First-principles data

At the r2SCANh level, ZrMgY2O6 in P21/c, #14 shows a calculated least direct gap of 6.20 eV, a density of 5.33 g/cm³ and an energy above competing phases of 53 meV/atom.

According to HSE06 hybrid DFT, C2H2AgN3 in P-1 has a calculated least direct gap of 5.01 eV and a calculated band gap with spin-orbit coupling of 4.93 eV.

According to HSE06 hybrid DFT, TiMn2CoO6 in R3, #146 has a calculated least direct gap of 1.84 eV.

At the r2SCAN meta-GGA level, Np2AgLiO2Te2 in P-4m2, #115 shows a calculated least direct gap of 1.42 eV and a calculated band gap with spin-orbit coupling of 1.12 eV.

According to HSE06 hybrid DFT, AlNaK2As2 in Ibam, #72 has a calculated least direct gap of 2.17 eV and a calculated band gap with spin-orbit coupling of 1.95 eV.

According to r2SCAN+U, Ba2LaCu2CoO7 in Pmmm has a calculated least direct gap of 0.53 eV.

According to HSE06 hybrid DFT, bismuth platinate (Bi2Pt2O7) in Fd-3m, #227 has a calculated least direct gap of 2.24 eV.

At the HSE06 hybrid DFT level, AlInSe3 in Cc, #9 shows a calculated least direct gap of 2.57 eV and a calculated band gap with spin-orbit coupling of 2.49 eV.

At the HSE06 hybrid DFT level, PdAgLiBr6 in P-31c, #163 shows a calculated least direct gap of 1.33 eV and a calculated band gap with spin-orbit coupling of 1.11 eV.

According to HSE06 hybrid DFT, Sb2Si3O9 in P63/m, #176 has a calculated least direct gap of 5.75 eV, a calculated band gap with spin-orbit coupling of 5.45 eV and a calculated least direct gap with spin-orbit coupling of 5.71 eV.

At the HSE06 hybrid DFT level, HfRbCsO3 in Cmcm, #63 shows a calculated least direct gap of 4.85 eV, a calculated band gap with spin-orbit coupling of 4.82 eV and a calculated least direct gap with spin-orbit coupling of 4.83 eV.

At the HSE06 hybrid DFT level, CeKRbCl6 in P-31c, #163 shows a calculated least direct gap of 3.26 eV and a calculated band gap with spin-orbit coupling of 3.17 eV.

According to HSE06 hybrid DFT, C12H13N3O6 in P21, #4 has a calculated least direct gap of 3.18 eV and a calculated band gap with spin-orbit coupling of 3.11 eV.

At the HSE06 hybrid DFT level, AlSr2SbS5 in Cmc21, #36 shows a calculated least direct gap of 2.50 eV, a calculated band gap with spin-orbit coupling of 2.28 eV and a calculated least direct gap with spin-orbit coupling of 2.44 eV.

At the DD-r2SCANH level, iridium diselenide (IrSe2) in Pnma, #62 (r2SCAN-optimized structure) shows a calculated least direct gap of 0.86 eV.

At the r2SCAN+U level, chromium(III) arsenate (CrAsO4) in Cmcm, #63 shows a calculated least direct gap of 2.53 eV.

According to HSE06 hybrid DFT, InI2 in Pnna has a calculated least direct gap of 2.21 eV, a calculated band gap with spin-orbit coupling of 2.17 eV and a calculated least direct gap with spin-orbit coupling of 2.17 eV.

At the r2SCAN+rVV10 level, Cu2SeO4F2 in Ccce, #68 shows a calculated least direct gap of 2.02 eV.

According to HSE06 hybrid DFT, InMn2Rb3Cl9 in P-3m1, #164 has a calculated least direct gap of 0.80 eV.

According to HSE06 hybrid DFT, In5Ni3Zn2Li5O15 in Cm, #8 has a calculated least direct gap of 2.89 eV.

According to HSE06 hybrid DFT, Gd2CaPo4 in P2/m, #10 has a calculated least direct gap of 0.95 eV.

According to HSE06 hybrid DFT, MgBaGeO4 in P63, #173 has a calculated least direct gap of 5.46 eV.